Computed values

According to r²SCAN+rVV10, against HSE06's band edges, N at the Se position (N(Se)) in Cd5SeS4 [R3m] has an EA − EV of 0.51 eV and an ionization energy of the deepest defect level, measured from the nearer band edge of 0.51 eV.
According to r²SCAN, against HSE06's band edges, a substitutional vanadium impurity in open-framework Si (Si24) has an EA − EV of 0.34 eV and an ionization energy of the deepest defect level, measured from the nearer band edge of 0.34 eV.
According to r²SCAN, against HSE06's band edges, Ga on Hf's site in Sr2HfO4 [P42/ncm] has an EA − EV of 1.15 eV, an ionization energy of the deepest defect level, measured from the nearer band edge of 1.15 eV, a photon energy ħω_max at the maximum of the defect emission band of 3.11 eV and a defect capture barrier Eb (classical) of 2.11 eV.